Q: What does DFT-HSE06 give for WSeTe in P3m1?
A: The calculated bandgap is 0.0 eV.

Q: What does r2SCAN+rVV10 shifted to the HSE06 gap give for K2Li3I5 in C2/m?
A: The refractive index in the long-wavelength limit is 1.85, the high-frequency relative permittivity is 3.41, the index of refraction at 589 nm is 1.89, the birefringence in the long-wavelength limit is 0.006, the refractive-index anisotropy at 589 nm is 0.007 and the ν_d is 27.

Task: estimate the HISS result for a nanosheet of V2NiF12 in P-1 (1 monolayer).
Answer: net magnetic moment μ 0.1 μ_B/atom

Task: estimate the r2SCAN+rVV10 result for a-GeSbTeSe (atomic ratio Ge:Sb:Te:Se = 40:26:14:20) (remark: a learned potential made the glass).
Answer: harmonic vibrational heat capacity per unit mass at 100 K 0.196 J g⁻¹ K⁻¹, harmonic vibrational heat capacity per unit mass at 150 K 0.228 J g⁻¹ K⁻¹, harmonic vibrational heat capacity per unit mass at 200 K 0.242 J g⁻¹ K⁻¹, harmonic vibrational heat capacity per unit mass at 250 K 0.250 J g⁻¹ K⁻¹, harmonic vibrational heat capacity per unit mass at 300 K 0.254 J g⁻¹ K⁻¹ and harmonic vibrational heat capacity per unit mass at 400 K 0.258 J g⁻¹ K⁻¹

Q: What does r2SCAN+U give for MoCrGa2O6 in C2/c?
A: The root-mean-square displacement of Ga along one axis at 0 K is 0.036 Å, the root-mean-square displacement of Cr along one axis at 0 K is 0.036 Å, the root-mean-square displacement of Mo along one axis at 0 K is 0.031 Å and the root-mean-square displacement of O along one axis at 0 K is 0.053 Å.

Q: What does DFT-r2SCAN give for the (110) surface of CaMgYZn in P4mm (5.0 Å film)?
A: The workfunction is 3.0 eV.

Task: estimate the DFT-HSE06 result for Pb on the Hf site (Pb_Hf) in a-La2Hf2O7 (arithmetic mean over sites) (remark: this method missed its lab check; a learned potential made the glass).
Answer: vertical charge transition level above the VBM, charge 0 to -1 4.41 eV, 0 → -1 charge transition level below the conduction band bottom, atoms fixed in the relaxed structure of charge state 0 0.92 eV, vertical charge transition level above the VBM, charge -1 to 0 1.28 eV, -1 → 0 charge transition level below the conduction band bottom, atoms fixed in the relaxed structure of charge state -1 4.05 eV, vertical charge transition level above the VBM, charge -1 to -2 3.45 eV and -1 → -2 charge transition level below the conduction band bottom, atoms fixed in the relaxed structure of charge state -1 1.88 eV

Q: What does DD-PBE0 give for Hg3CdBeS5 in R3m?
A: The calculated bandgap is 1.0 eV.

Q: What does r2SCAN+rVV10 give for CsHI3 in P-1?
A: The calculated minimum direct band gap is 2.14 eV and the calculated electronic band gap E_g with SOC included is 1.93 eV.

Task: estimate the HSE12s result for Pd2PtIn3 in P-3m1.
Answer: volume per atom 17 Å^3/atom

Q: What does DFT (LDA) give for ZnCd3Mg2S6 in C222 (remark: doubtful: it includes the strain energy of another functional's geometry)?
A: The ΔE_f is -1.0 eV per atom.

Task: estimate the DFT-PBEsol result for MnAg2BaTe4 in I222.
Answer: volume per atom 29 Å^3/atom

Task: estimate the r2SCAN+rVV10 result for SrCdIn2Cl6 in P4mm.
Answer: mean Bader atomic volume of strontium 18.4 Å3, mean Bader atomic volume of cadmium 16.6 Å3, mean Bader atomic volume of indium 37.2 Å3 and mean Bader atomic volume of chlorine 33.5 Å3

Task: estimate the DFT-r2SCAN result for La2MnAlS6 in P21/c.
Answer: electron effective mass along a direction 14° from [10−1] 4.1 m0, electron effective mass along a direction 22° from [101] 8.1 m0 and electron m* (∥ b) 10 m0

Q: What does DFT-r2SCAN give for ZrCuAl in Imm2?
A: The avg. Im ε_inter for λ from 800 to 2500 nm is 30.

Task: estimate the DFT-r2SCAN result for KHPO3F in P21.
Answer: stiffness coefficient c11 29.2 GPa, stiffness coefficient c12 13.8 GPa, stiffness coefficient c13 14.9 GPa, stiffness coefficient c22 44.0 GPa, stiffness coefficient c23 16.9 GPa and stiffness coefficient c33 48.2 GPa

Q: What does DFT-HSE06 give for ZnSiSb2 in I-42d (+1% (100) biaxial strain, out-of-plane dimension fixed)?
A: The lowest zone-center optical phonon frequency (negative if imaginary) is 61.08 1/cm.

Q: What does r2SCAN+U+rVV10 shifted to the HSE06 gap give for SrMn2Cl6 in P-31m?
A: The threshold energy for direct absorption of 1 per micrometer is 5.65 eV, the calculated absorption onset energy minus bandgap is 0.41 eV, the threshold energy for direct absorption of 10 per micrometer is 6.52 eV, the optical absorption coefficient for vertical transitions at a wavelength of 589 nm is 0.00 per μm and the η_max of an ideal 0.5 μm thick solar cell (direct transitions only) is 0.0 %.

Q: What does r2SCAN+rVV10 give for Np3LiNa2Se6 in C2/m?
A: The mean Bader charge on sodium atoms is 0.86 e, the mean Bader charge on lithium atoms is 0.92 e, the mean Bader charge on neptunium atoms is 1.78 e and the mean Bader charge on selenium atoms is -1.33 e.

Task: estimate the r2SCAN with hybrid band edges result for amorphous Ga0.8Zr0.2O0.97N0.42 on 4H-SiC (remark: a learned potential made the glass).
Answer: valence band discontinuity ΔE_v (positive if higher in the semiconductor) 1.364 eV

Q: What does DFT-r2SCAN give for GaIn2Ag4 in P3m1?
A: The density of states at the Fermi level is 0.31 per eV per atom.

Q: What does HSE06+D3 give for W2YbLiO8 in P2/c?
A: The calculated minimum direct band gap is 4.72 eV.

Task: estimate the DFT-r2SCAN result for SnPuCuS3 in P21/m.
Answer: electron effective mass along a direction 14° from [101] 1.6 m0, electron effective mass along a direction 15° from [10−1] 5.8 m0 and electron m* (∥ b) 7.7 m0

Task: estimate the DFT-r2SCAN result for Pd8MgTe2 in C2/m.
Answer: real permittivity ε′ at 633 nm -4.1 and imaginary dielectric function ε_2(633 nm) 21

Task: estimate the DFT-r2SCAN result for AlV6Sb in Amm2.
Answer: ΔE_f -0.2 eV per atom

Q: What does DFT-r2SCAN give for CaPt2B2C in I4/mmm?
A: The density of states at the Fermi level is 0.13 per eV per atom.

Q: What does DFT-PBEsol give for VTa2Si6 in C222 (remark: without LO-TO splitting)?
A: The top zone-centre optical mode is 431 1/cm.

Task: estimate the SevenNet-l3i5 (machine-learned potential) result for NbCoGe in Pnma.
Answer: volume per atom 14 Å^3/atom

Q: What does r2SCAN+rVV10 give for ZrGe16Si15S48 in P1?
A: The B_0 is 19 GPa.

Task: estimate the r2SCAN+rVV10 result for Ag3NbCl8 in C222.
Answer: calculated bandgap 1.2 eV

Q: What does r2SCAN+U give for FeLuRbO3 in Cmcm?
A: The calculated bandgap is 1.8 eV.

Q: What does SevenNet-l3i5 (machine-learned potential) give for PtRu4Ti in F-43m?
A: The lowest zone-center optical phonon frequency (negative if imaginary) is -59.06 1/cm.